Calculated properties

Q: What does r2SCAN + SOC give for holes in Ba3Ga2Ge4O14 (space group P321) (remark: The holes are so heavy that they may hop rather than move in bands, which the calculation assumes)?
A: The Seebeck coefficient at 600 K and a carrier concentration of 1e+18 cm⁻³ is 809 uV/K, the Seebeck coefficient at 600 K and a carrier concentration of 1e+19 cm⁻³ is 611 uV/K, the Seebeck coefficient at 600 K and a carrier concentration of 1e+20 cm⁻³ is 412 uV/K and the Seebeck coefficient at 600 K and a carrier concentration of 1e+21 cm⁻³ is 215 uV/K.

Q: What does r2SCAN + SOC give for holes in Sr2GaGeN (space group #11) (remark: The undoped crystal's own electrons and holes change the coefficient by 10 μV/K or more up to 10¹⁸ per cm³ at 300 K, up to 10¹⁹ at 600 K and up to 10²⁰ at 900 K, and the second set's often at heavier doping and lower temperature too. Those values hang on the gap, and on giving electrons and holes the same relaxation time. r2SCAN usually makes a gap too narrow. HSE06 gives these bands a gap of 0.50 eV)?
A: The Seebeck coefficient at 600 K and a carrier concentration of 1e+18 cm⁻³ is 142 uV/K, the Seebeck coefficient at 600 K and a carrier concentration of 1e+19 cm⁻³ is 219 uV/K, the Seebeck coefficient at 600 K and a carrier concentration of 1e+20 cm⁻³ is 152 uV/K and the Seebeck coefficient at 600 K and a carrier concentration of 1e+21 cm⁻³ is 33 uV/K.

Task: estimate the r2SCAN + SOC result for electrons in copper indium phosphorus selenide (space group #163) (remark: The undoped crystal's own electrons and holes change the coefficient by 10 μV/K or more up to 10¹⁸ per cm³ at 600 K and up to 10¹⁹ at 900 K, and the second set's often at heavier doping and lower temperature too. Those values hang on the gap, and on giving electrons and holes the same relaxation time. r2SCAN usually makes a gap too narrow).
Answer: Seebeck coefficient at 600 K and a carrier concentration of 1e+18 cm⁻³ -368 uV/K, Seebeck coefficient at 600 K and a carrier concentration of 1e+19 cm⁻³ -209 uV/K and Seebeck coefficient at 600 K and a carrier concentration of 1e+20 cm⁻³ -107 uV/K

Q: What does r2SCAN + SOC give for electrons in barium magnesium oxide BaMgO2 (space group #129)?
A: The Seebeck coefficient at 600 K and a carrier concentration of 1e+18 cm⁻³ is -511 uV/K, the Seebeck coefficient at 600 K and a carrier concentration of 1e+19 cm⁻³ is -315 uV/K and the Seebeck coefficient at 600 K and a carrier concentration of 1e+20 cm⁻³ is -138 uV/K.

Q: What does HSE06 + SOC give for holes in Bi2Ge3Se6 (space group R3m)?
A: The Seebeck coefficient at 600 K and a carrier concentration of 1e+18 cm⁻³ is -7 uV/K, the Seebeck coefficient at 600 K and a carrier concentration of 1e+19 cm⁻³ is -7 uV/K, the Seebeck coefficient at 600 K and a carrier concentration of 1e+20 cm⁻³ is -6 uV/K and the Seebeck coefficient at 600 K and a carrier concentration of 1e+21 cm⁻³ is 7 uV/K.

Task: estimate the r2SCAN + SOC result for holes in cadmium beryllium telluride Cd4BeTe5 (space group #82).
Answer: Seebeck coefficient at 600 K and a carrier concentration of 1e+18 cm⁻³ 566 uV/K, Seebeck coefficient at 600 K and a carrier concentration of 1e+19 cm⁻³ 370 uV/K, Seebeck coefficient at 600 K and a carrier concentration of 1e+20 cm⁻³ 185 uV/K and Seebeck coefficient at 600 K and a carrier concentration of 1e+21 cm⁻³ 62 uV/K

Task: estimate the r2SCAN + SOC result for holes in Ba3SrSn2 (space group Ibam) (remark: The undoped crystal's own electrons and holes change the coefficient by 10 μV/K or more up to 10¹⁸ per cm³ at 300 K, up to 10¹⁹ at 600 K and up to 10²⁰ at 900 K, and the second set's often at heavier doping and lower temperature too. Those values hang on the gap, and on giving electrons and holes the same relaxation time. r2SCAN usually makes a gap too narrow).
Answer: Seebeck coefficient at 600 K and a carrier concentration of 1e+19 cm⁻³ 167 uV/K, Seebeck coefficient at 600 K and a carrier concentration of 1e+20 cm⁻³ 149 uV/K and Seebeck coefficient at 600 K and a carrier concentration of 1e+21 cm⁻³ 49 uV/K

Task: estimate the r2SCAN + SOC result for electrons in Bi2Se2S (space group #71) (remark: The undoped crystal's own electrons and holes change the coefficient by 10 μV/K or more up to 10¹⁸ per cm³ at 300 K, up to 10¹⁹ at 600 K and up to 10²⁰ at 900 K, and the second set's often at heavier doping and lower temperature too. Those values hang on the gap, and on giving electrons and holes the same relaxation time. r2SCAN usually makes a gap too narrow. HSE06 gives these bands a gap of 0.10 eV).
Answer: Seebeck coefficient at 600 K and a carrier concentration of 1e+18 cm⁻³ -41 uV/K, Seebeck coefficient at 600 K and a carrier concentration of 1e+19 cm⁻³ -108 uV/K and Seebeck coefficient at 600 K and a carrier concentration of 1e+20 cm⁻³ -136 uV/K

Task: estimate the r2SCAN + SOC result for holes in CdIn4As4S (space group R3m) (remark: The undoped crystal's own electrons and holes change the coefficient by 10 μV/K or more up to 10¹⁸ per cm³ at 300 K, up to 10¹⁹ at 600 K and up to 10²⁰ at 900 K, and the second set's often at heavier doping and lower temperature too. Those values, of which some even have their sign reversed, hang on the gap, and on giving electrons and holes the same relaxation time. r2SCAN usually makes a gap too narrow. HSE06 gives these bands a gap of 0.39 eV).
Answer: Seebeck coefficient at 600 K and a carrier concentration of 1e+18 cm⁻³ -84 uV/K, Seebeck coefficient at 600 K and a carrier concentration of 1e+19 cm⁻³ 178 uV/K, Seebeck coefficient at 600 K and a carrier concentration of 1e+20 cm⁻³ 135 uV/K and Seebeck coefficient at 600 K and a carrier concentration of 1e+21 cm⁻³ 57 uV/K

Task: estimate the r2SCAN + SOC result for electrons in ordered W0.5Mo0.5O3 (space group #160).
Answer: Seebeck coefficient at 600 K and a carrier concentration of 1e+18 cm⁻³ -699 uV/K, Seebeck coefficient at 600 K and a carrier concentration of 1e+19 cm⁻³ -501 uV/K, Seebeck coefficient at 600 K and a carrier concentration of 1e+20 cm⁻³ -306 uV/K and Seebeck coefficient at 600 K and a carrier concentration of 1e+21 cm⁻³ -143 uV/K

Q: What does HSE06 + SOC give for electrons in trilithium tantalate (space group #13)?
A: The Seebeck coefficient at 600 K and a carrier concentration of 1e+18 cm⁻³ is -774 uV/K, the Seebeck coefficient at 600 K and a carrier concentration of 1e+19 cm⁻³ is -576 uV/K, the Seebeck coefficient at 600 K and a carrier concentration of 1e+20 cm⁻³ is -378 uV/K and the Seebeck coefficient at 600 K and a carrier concentration of 1e+21 cm⁻³ is -182 uV/K.

Task: estimate the r2SCAN + SOC result for electrons in zirconium tungsten nitride Zr3WN6 (space group #36).
Answer: Seebeck coefficient at 600 K and a carrier concentration of 1e+18 cm⁻³ -669 uV/K, Seebeck coefficient at 600 K and a carrier concentration of 1e+19 cm⁻³ -471 uV/K, Seebeck coefficient at 600 K and a carrier concentration of 1e+20 cm⁻³ -278 uV/K and Seebeck coefficient at 600 K and a carrier concentration of 1e+21 cm⁻³ -115 uV/K